When Sn3S4 [C2/m] is calculated with AMSET without the carriers' screening of phonons (r2SCAN's bands fitted to HSE06's, with spin-orbit coupling), the ratio of POP to total scattering rate for holes in the pristine crystal at T = 600 K is 97 %, the thermoelectric power factor (PF) anisotropy ratio, best/worst axis, with hole doping optimized for the best axis (AMSET, T = 600 K) is 9.0, the p-type PF_max (AMSET, best axis, 600 K) is 18.1 μW/(cm K²), the p-type conductivity at p = 10¹⁹ cm⁻³ and 600 K (AMSET) is 35 S/cm and the μ_h (p = 10¹⁹ cm⁻³, 600 K, AMSET) is 22 cm² V⁻¹ s⁻¹.

When PbSnS2 [Pmc2_1] is calculated with AMSET without the carriers' screening of phonons (r2SCAN's bands fitted to HSE06's, with spin-orbit coupling), the ratio of POP to total scattering rate for holes in the pristine crystal at T = 600 K is 95 %, the thermoelectric power factor (PF) anisotropy ratio, best/worst axis, with hole doping optimized for the best axis (AMSET, T = 600 K) is 8.2, the p-type PF_max (AMSET, best axis, 600 K) is 9.9 μW/(cm K²), the p-type conductivity at p = 10¹⁹ cm⁻³ and 600 K (AMSET) is 38 S/cm and the μ_h (p = 10¹⁹ cm⁻³, 600 K, AMSET) is 23 cm² V⁻¹ s⁻¹.

We ran AMSET without the carriers' screening of phonons (r2SCAN's bands fitted to HSE06's, with spin-orbit coupling) on Zn2Si2SbAs3 [C2] and found that its ratio of POP to total scattering rate for holes in the pristine crystal at T = 600 K is 88 %, its thermoelectric power factor (PF) anisotropy ratio, best/worst axis, with hole doping optimized for the best axis (AMSET, T = 600 K) is 1.2, its p-type conductivity at p = 10¹⁹ cm⁻³ and 600 K (AMSET) is 156 S/cm and its μ_h (p = 10¹⁹ cm⁻³, 600 K, AMSET) is 98 cm² V⁻¹ s⁻¹.